Calculated properties

Calculations on the (010) surface of IrP3O9 in P-1 (ending in half a plane of O over half a plane of Ir, half a plane of O and O) with DFT (r2SCAN) yield a perpendicular relaxation of the outermost oxygen atoms away from the slab's central plane of -0.02 Å.
With DFT (r2SCAN), we obtain for CoNbHfSi2(20-1) surface in C2/m, No. 12 (top layer Hf, then NbSi) a perpendicular relaxation of the outermost hafnium atoms away from the slab's central plane of -0.08 Å.
With DFT (r2SCAN), we obtain for InAgP2O7(001) surface in P2_1/c, No. 14 (top layer a half layer of O, then a half layer of O, P, P, O, O, a half layer of O, a half layer of O, O, Ag, 2 In, Ag, O, 2 O, 2 O, O, O, P, P, P, P, O, O, 2 O, 2 O and O) a perpendicular relaxation of the outermost oxygen atoms away from the slab's central plane of -0.03 Å.
With DFT (r2SCAN), we obtain for IrY6O12(10-11) surface in R-3, No. 148 (top layer O, then O and Y) a perpendicular relaxation of the outermost oxygen atoms away from the slab's central plane of -0.11 Å.
Calculations on the (210) surface of MnCuAs in Pnma (ending in As over Mn) with DFT (r2SCAN) yield a perpendicular relaxation of the outermost arsenic atoms away from the slab's central plane of 0.09 Å.
Calculations on Rh4La5(001) surface in Pnma, No. 62 (top layer 2 La, then 2 La and Rh) with DFT (r2SCAN) yield a perpendicular relaxation of the outermost lanthanum atoms away from the slab's central plane of -0.18 Å.
With r2SCAN+rVV10, we obtain for CuNi2Ba2(0001) surface in R-3m, No. 166 (top layer Ba, then Ni) a perpendicular relaxation of the outermost barium atoms away from the slab's central plane of -0.04 Å.
Calculations on C4H6Mn2O6(010) surface in P2_1/c, No. 14 (top layer O (out of H2O), then 2 H (out of H2O), O, C, Mn, C, HO, HO, C, Mn, C, O, H2O, H2O and O) with r2SCAN+U+rVV10 yield a perpendicular relaxation of the outermost oxygen atoms away from the slab's central plane of -0.81 Å.
With DFT (r2SCAN), we obtain for the (001) surface of Rh3Si4 in Pnma (ending in Si over Rh) a perpendicular relaxation of the outermost silicon atoms away from the slab's central plane of -0.29 Å.
With DFT (r2SCAN), we obtain for the (001) surface of TiCoP in Pnma (ending in Ti over P) a perpendicular relaxation of the outermost titanium atoms away from the slab's central plane of -0.10 Å.
With r2SCAN+rVV10, we obtain for ScYTe3(001) surface in P2_1/m, No. 11 (top layer Te, then Y) a perpendicular relaxation of the outermost tellurium atoms away from the slab's central plane of 0.10 Å.
Calculations on the (100) surface of ScPdSi in Pnma (ending in Sc over Pd) with DFT (r2SCAN) yield a perpendicular relaxation of the outermost scandium atoms away from the slab's central plane of -0.28 Å.
Calculations on TaPtBaO6(11-22) surface in P312, No. 149 (top layer a half layer of O, then O, a half layer of O and BaPtTa) with DFT (r2SCAN) yield a perpendicular relaxation of the outermost oxygen atoms away from the slab's central plane of -0.10 Å.
With DFT (r2SCAN), we obtain for Sc4O5(101) surface in I4/m, No. 87 (top layer O, then Sc, O and Sc) a perpendicular relaxation of the outermost oxygen atoms away from the slab's central plane of -0.17 Å.
With DFT (r2SCAN), we obtain for BeCdO2(101) surface in I-42d, No. 122 (top layer a half layer of O, then Cd) a perpendicular relaxation of the outermost oxygen atoms away from the slab's central plane of 0.01 Å.
With r2SCAN+rVV10, we obtain for NbSe3(10-1) surface in P2_1/m, No. 11 (top layer Se, then 2 Se) a perpendicular relaxation of the outermost selenium atoms away from the slab's central plane of 0.03 Å.
With DFT (r2SCAN), we obtain for the (001) surface of BaZn2Al2 in I4/mmm (ending in half a plane of Ba over Zn) a perpendicular relaxation of the outermost barium atoms away from the slab's central plane of -0.15 Å.
With DFT (r2SCAN), we obtain for the (100) surface of NdNiC2 in Amm2 (ending in half a plane of Nd over NiC2) a perpendicular relaxation of the outermost neodymium atoms away from the slab's central plane of -0.30 Å.
With DFT (r2SCAN), we obtain for the (10-11) surface of Co3Si in P63/mmc (ending in 2 Co over CoSi) a perpendicular relaxation of the outermost cobalt atoms away from the slab's central plane of -0.17 Å.
With DFT (r2SCAN), we obtain for InZn2Ca5(102) surface in I4/mcm, No. 140 (top layer CaZn, then Ca) a perpendicular relaxation of the outermost zinc atoms away from the slab's central plane of -0.21 Å and a perpendicular relaxation of the outermost calcium atoms away from the slab's central plane of -0.04 Å.
Calculations on ZrSiO4(101) surface in I4_1/amd, No. 141 (top layer Zr, then 2 O) with DFT (r2SCAN) yield a perpendicular relaxation of the outermost zirconium atoms away from the slab's central plane of -0.34 Å.
With DFT (r2SCAN), we obtain for the (001) surface of β-Sn2P2O7 in P-1 (ending in Sn over O) a perpendicular relaxation of the outermost tin atoms away from the slab's central plane of -0.49 Å.